Within r²SCAN, Fe2 Ta3 (P4/mmm) is found to have a states at the Fermi level of 0.63 per eV per atom.

Within r2SCAN+rVV10, La1 Pd1 Sb3 (Pbcm) is found to have a states at the Fermi level of 0.24 per eV per atom.

Within r²SCAN, Ca2MgPt2In3 (Cm) is found to have a states at the Fermi level of 0.44 per eV per atom.

Al4 In1 Ni5 (P4/mmm) was studied in r²SCAN, where its states at the Fermi level equals 0.42 per eV per atom.